DFT results

Crystal; Symmetry; Functional; Result
Sc₃Pd₂GaSn₃; P-6; TM; "unit cell volume (9 atoms) 177.0 Å³; volume per atom 19.67 Å³"
CdZn₃S₃Se; R3m; AM05; "unit cell volume (hexagonal axes) 516.7 Å³; number of formula units Z 3"
TaB; Cmcm; GGA-PBEsol; "unit cell volume 89.00 Å³; number of atoms in the cell 8"
WTiSi₂; Pmc2₁; SevenNet-0 (machine-learned potential); "unit cell volume (8 atoms) 116.1 Å³; volume per atom 14.51 Å³"
CsBi₂ClF₆; Pnnm; r2SCAN+rVV10; unit cell volume (20 atoms) 370.8 Å³
ScZnGa₂; Cmcm; r²SCAN; "unit cell volume 272.8 Å³; number of formula units Z 4"
Y₃Si₄; Cmcm; r2SCAN+rVV10; "unit cell volume 571.5 Å³; number of formula units Z 4; volume per atom 20.41 Å³"
FeTi2O5; Cmcm; r2SCAN+U; "unit cell volume 371.8 Å³; number of atoms in the cell 32; volume per atom 11.62 Å³"
Sc₃Sb₂Te; P-3m1; SevenNet-0 (machine-learned potential); unit cell volume (Z = 1) 155.4 Å³
Fe₅PtPd₃Ni; P4mm; PET-OMat-S (machine-learned potential); unit cell volume (10 atoms) 133.3 Å³
BeSiAs₂; Pmc2₁; r²SCAN; "unit cell volume 151.2 Å³; number of atoms in the cell 8"
LiGeTaO₅; C2/c; r²SCAN; unit cell volume (32 atoms) 384.6 Å³